| compound | space group | method | magnetic moment per formula unit [μB] |
|---|---|---|---|
| Sc₂Ru₁₂P₇ (scandium ruthenium phosphide) | #174 | r²SCAN | 0.00 |